formula; symmetry; theory; remark; result
Cs₄BeAs₂; No. 166; MS2; -; "conventional cell volume (hexagonal axes, Z = 3) 908.6 Å³; volume per atom 43.27 Å³"
AgBiCu₂₃As₇S₃₂; No. 35; r2SCANh; -; "unit cell volume (Z = 2) 2401 Å³; volume per atom 18.76 Å³"
NiPd2Cu; R-3m; r²SCAN; -; "unit cell volume (hexagonal axes) 159.2 Å³; number of formula units Z 3"
NaAg₂AuS₂; No. 12; BLYP; -; "unit cell volume 337.4 Å³; number of atoms in the cell 12"
KNaHgTe₂; No. 10; r²SCAN; -; "conventional cell volume 348.0 Å³; number of atoms in the cell 10; volume per atom 34.80 Å³"
KTcP; No. 129; r2SCAN+rVV10; -; "cell volume 161.0 Å³; number of atoms in the cell 6"
V₂WTi₂; No. 166; r²SCAN; -; volume of the unit cell (hexagonal axes, Z = 3) 225.4 Å³
Nb5MoMn4; P4/mmm; r²SCAN; -; "conventional cell volume 147.4 Å³; number of formula units Z 1"
KTa₃SnSb₄; No. 191; r2SCAN+rVV10; -; "unit cell volume (9 atoms) 258.2 Å³; volume per atom 28.69 Å³"
HfAg₅Sn₂; No. 25; PBEsol; -; "cell volume V 149.6 Å³; number of atoms in the cell 8; volume per atom 18.69 Å³"
Ti₃Co; No. 194; PET-OMat-S (machine-learned potential); -; unit-cell volume (Z = 2) 121.5 Å³
NiGaSi; No. 166; r²SCAN; -; "cell volume (hexagonal axes) 248.4 Å³; number of atoms in the cell 18; volume per atom 13.80 Å³"
KBaSb; No. 129; rVV10; -; unit cell volume (Z = 2) 291.3 Å³
SrMgO₂; No. 141; PBEsol; -; "unit-cell volume 214.2 Å³; number of atoms in the cell 16; volume per atom 13.39 Å³"
PtRhNiAl₃; No. 139; SevenNet-0 (machine-learned potential); -; "volume of the unit cell 324.0 Å³; number of formula units Z 4; volume per atom 13.50 Å³"
Ra2CuAsF2; P63/mmc; PBEsol; -; "cell volume V 281.2 Å³; number of formula units Z 2"
FeGe₂; No. 140; LAK; -; cell volume (12 atoms) 183.0 Å³
MnCoSn; No. 59; r²SCAN; -; volume of the conventional unit cell (12 atoms) 185.9 Å³
Th₂SiTe₂; No. 164; r2SCAN+D4; -; "volume of the conventional unit cell 176.5 Å³; number of atoms in the cell 5"
Ba₂H₃Br; No. 164; SevenNet-0 (machine-learned potential); -; unit cell volume (6 atoms) 134.2 Å³
In5BN5As; Cm; SevenNet-0 (machine-learned potential); doubtful: the cells may differ in a second way, such as a distortion that only some of them made, so their differences needn't come from the stated change; "unit-cell volume 407.6 Å³; number of atoms in the cell 24; volume per atom 16.98 Å³"
B2 ScRh; No. 221; r²SCAN; -; "unit cell volume 33.08 Å³; number of formula units Z 1; volume per atom 16.54 Å³"
CuPt-ordered Ga₂PAs; -; GFN1-xTB (tight binding); -; volume of the conventional unit cell (hexagonal axes, 12 atoms) 277.9 Å³
Mg2Y3Tl; P-3m1; PBEsol; -; "unit cell volume (6 atoms) 157.0 Å³; volume per atom 26.17 Å³"
ScCuS₂; No. 113; r²SCAN; -; cell volume (Z = 2) 141.7 Å³
Pr3RuCl3; Pnma; r2SCAN+rVV10; -; "volume of the conventional unit cell 710.9 Å³; number of formula units Z 4"
Ti₄NbOs; No. 12; r²SCAN; -; "cell volume V 196.0 Å³; number of formula units Z 2"
Te₂O₅; No. 4; r²SCAN; -; "cell volume V 199.5 Å³; number of atoms in the cell 14; volume per atom 14.25 Å³"
Cd₂HgMgS₄; No. 160; PET-OMat-S (machine-learned potential); -; "unit cell volume (hexagonal axes) 613.6 Å³; number of atoms in the cell 24"
Sr2WO4; I4/mmm; PET-OMat-S (machine-learned potential); -; cell volume (Z = 2) 213.3 Å³
Y₂MgO₄; No. 55; r²SCAN; -; "cell volume V 172.3 Å³; number of atoms in the cell 14"
NiGa₃O₃; No. 150; r²SCAN; -; conventional cell volume (Z = 3) 232.7 Å³